Simulation summary

[spin-polarised G₀W₀@HSE06 (with r2SCAN+U's spin-orbit coupling added)] MgV₄O₁₀ in P-1: CBM spin splitting (G0W0+SOC, HSE06 starting point) = 0.37 eV, E_g (HSE06+G0W0+SOC) = 2.88 eV, E(lowest empty d) − E_CBM (G₀W₀/HSE06 + SOC) = 0.00 eV